orthorhombic Au2 Nb5 Ta3 (Amm2), pressurized to 2 GPa
functional: GGA-PBEsol
remark: without LO-TO splitting
highest zone-center phonon frequency: 226 cm⁻¹

orthorhombic Nb4 Si5 V2 (Ibam)
functional: r²SCAN
remark: without LO-TO splitting
highest zone-center phonon frequency: 461 cm⁻¹

rhombohedral Ir1 Ni3 Zr2 (R-3m)
functional: HSE
remark: without LO-TO splitting
highest zone-center phonon frequency: 337 cm⁻¹

monoclinic As4 Ga5 Sb1 (Cm)
functional: GFN1-xTB (tight binding)
remark: without LO-TO splitting
highest zone-center phonon frequency: 226 cm⁻¹

Rh4SiP (R-3m)
functional: PET-OMat-S (machine-learned potential)
remark: without LO-TO splitting
highest zone-center phonon frequency: 357 cm⁻¹

CuAlGaS3Br (Cm), +3% shear strain between [001] and [010]
functional: r²SCAN
remark: without LO-TO splitting
highest zone-center phonon frequency: 456 cm⁻¹

trigonal Cd7 Se8 Zn1 (P3m1)
functional: r²SCAN
remark: without LO-TO splitting
highest zone-center phonon frequency: 223 cm⁻¹

tetragonal Ag2 Cu2 O3 (I41/amd)
functional: r²SCAN
remark: without LO-TO splitting
highest zone-center phonon frequency: 641 cm⁻¹

monoclinic Ag1 Cu2 O6 Te1 (C2/c)
functional: r²SCAN
remark: has imaginary modes; without LO-TO splitting
highest zone-center phonon frequency: 678 cm⁻¹

tetragonal Cd1 S1 Se1 Zn1 (P-4m2)
functional: r²SCAN
remark: without LO-TO splitting
highest zone-center phonon frequency: 300 cm⁻¹

monoclinic Cr1 Li2 O4 V1 (C2/m)
functional: r2SCAN+U
remark: without LO-TO splitting
highest zone-center phonon frequency: 596 cm⁻¹

orthorhombic Fe1 Ni1 Pd1 (Ama2)
functional: PET-OMat-S (machine-learned potential)
remark: without LO-TO splitting
highest zone-center phonon frequency: 242 cm⁻¹

tetragonal Au1 Hf1 Ni1 Ti1 (P4mm)
functional: SevenNet-l3i5 (machine-learned potential)
remark: without LO-TO splitting
highest zone-center phonon frequency: 198 cm⁻¹

rhombohedral Hf1 La6 O12 (R-3)
functional: r²SCAN
remark: has imaginary modes; without LO-TO splitting
highest zone-center phonon frequency: 616 cm⁻¹

rhombohedral N6 O1 Os2 Sr6 (R-3)
functional: r²SCAN
remark: without LO-TO splitting
highest zone-center phonon frequency: 842 cm⁻¹

NbPt2 (Immm), +1.6% biaxial strain in the (001) plane, other dimensions held
functional: SOGGA11
remark: without LO-TO splitting
highest zone-center phonon frequency: 162 cm⁻¹

VPtGe (P21/m)
functional: HSE
remark: without LO-TO splitting
highest zone-center phonon frequency: 337 cm⁻¹

hexagonal As1 Ca3 N1 (P63/mmc)
functional: GGA-PBEsol
remark: without LO-TO splitting
highest zone-center phonon frequency: 627 cm⁻¹

rhombohedral Ca1 Cs4 F12 Ni3 (R-3m)
functional: r2SCAN+U
remark: without LO-TO splitting
highest zone-center phonon frequency: 480 cm⁻¹

cubic aluminium niobate (AlNbO4) (F-43m)
functional: DFT-LDA
remark: without LO-TO splitting
highest zone-center phonon frequency: 1051 cm⁻¹

rhombohedral Ag1 Mn1 Se2 (R3m)
functional: GGA-PBEsol
remark: not the ground state; without LO-TO splitting
highest zone-center phonon frequency: 251 cm⁻¹

monoclinic C2 F5 La1 N4 Sr3 (Cm)
functional: r²SCAN
remark: without LO-TO splitting
highest zone-center phonon frequency: 2054 cm⁻¹

tetragonal disodium tellurate (Na2TeO4) (I4/mmm)
functional: r2SCAN+D3(BJ)
remark: without LO-TO splitting
highest zone-center phonon frequency: 777 cm⁻¹

monoclinic Ba3 Mo2 O8 (C2)
functional: r2SCAN+U
remark: without LO-TO splitting
highest zone-center phonon frequency: 834 cm⁻¹